With r²SCAN+U, we obtain for Co2F8MgNa in No. 65 an energy above hull of 30 meV/atom and a density of 3.77 g/cm³.